DFT results

We ran r2SCAN+SOC on a neutral Ne interstitial in La12AlSn3 in P4/mmm (32-atom cell) and found that its electronic DOS in a window of about ±0.4 eV centered on the Fermi energy is 1.044 states/eV per atom. When cubic Li6AgBr8 in Fm-3m, No. 225 is calculated with r²SCAN, the formation enthalpy is -1.44 eV per atom. When RuB2 on 4H-SiC(000-1) is calculated with r²SCAN, the energy per unit interface area is 1.81 J/m^2. We ran r2SCAN with HSE06 band edges on a Na_{Ca} center in monoclinic NaCaSiO3(OH) in P21, No. 4 (remark: further charges may be stable) and found that its trap level Et − Ev (0/-) is 1.80 eV and its trap depth Ec − Et (0/-) is 4.49 eV. We ran r2SCAN+rVV10 on tetragonal SrAg2Sb2 in P4/nmm, No. 129 and found that its lightness (L*) is 67, its a* is -2, its CIELAB b* (+ yellow, − blue) is -7 and its chroma C* is 7. We ran r2SCAN+U on monoclinic CuCoTeO6 in Pc, No. 7 and found that its ratio of bulk modulus to shear modulus is 1.84, its longitudinal acoustic velocity is 7.34 km s⁻¹, its transverse sound velocity is 4.12 km s⁻¹, its average sound speed v_avg is 4.59 km s⁻¹, its Debye temperature θD is 634 K and its minimum lattice thermal conductivity κ_min is 1.9 W m⁻¹ K⁻¹. We ran r²SCAN on hexagonal Sc6PdTe2 in P-62m, No. 189 and found that its Im ε_inter at ħω = 0.5 eV is 55, its Im ε_inter at ħω = 0.75 eV is 31, its Im ε_inter at ħω = 1 eV is 28, its Im ε_inter at ħω = 1.25 eV is 33, its Im ε_inter at ħω = 1.5 eV is 21 and its Im ε_inter at ħω = 2 eV is 14. When tetragonal Y3CuAl2 in P4/mmm, No. 123 is calculated with r²SCAN, the lightness (L*) is 80, the a* is -4, the CIELAB b* (+ yellow, − blue) is 0.00 and the chroma C* is 4.